DFT results

Within r2SCAN's bands fitted to HSE06's (with spin-orbit coupling), cubic Li2CuSb (space group F-43m, cubic) is found to have a band gap of the bands used, in HSE06 with spin-orbit coupling of 0.75 eV.